DFT results

- Nb$_3$W$_2$Si$_3$C in P6$_3$/mcm, #193: r2SCAN total spin moment per formula unit 0.00 μB
- Chevrel-phase PrMo$_6$S$_8$: r2SCAN (remark: 4f moments left out) total spin moment 0.00 μB per formula unit
- Ta$_2$CAs in P6$_3$/mmc, #194: r2SCAN net moment 0.00 μB/formula unit
- K$_2$CuFe(CN)$_6$ in P-1, #2: r2SCAN (remark: the magnetic order is undecided) net magnetisation 1.00 μB per formula unit
- Y$_2$CoSnO$_6$ in Ibca, #73: r²SCAN+U+rVV10 net magnetisation 0.00 μB per formula unit
- MnPt$_7$Si$_2$ in I4/mmm, #139: r2SCAN total magnetic moment per formula unit 0.00 μB
- Mn$_2$Co$_{21}$B$_6$ in Fm-3m, #225: PBEsol total magnetic moment per formula unit 24.61 μB
- BaAlGeH in P3m1, #156: r²SCAN+rVV10 total spin moment 0.00 μB per formula unit